First-principles data

## Ti6O [P-31m], +2% uniaxial strain along [11-20]
PBEsol+DMFT results
Sommerfeld constant: 14.728 mJ/(mol K²)

## Pd3Cu2Sb [Cmmm]
PBEsol+DMFT results
Sommerfeld constant: 5.238 mJ/(mol K²)

## NbHfS4 [P-6m2]
PBEsol+DMFT results
Sommerfeld constant: 9.132 mJ/(mol K²)

## Mo2Ge [P-31m]
PBEsol+DMFT results
Sommerfeld constant: 4.269 mJ/(mol K²)